Computed values

| formula | space group | case | functional | CBM depth below vacuum [eV] |
|---|---|---|---|---|
| ZnLiKP2O7 | Pmc2_1 | (1 1 0) slab, outermost layer half a layer of K, subsurface 2 O, from the bulk band edges | HSE | 1.2 |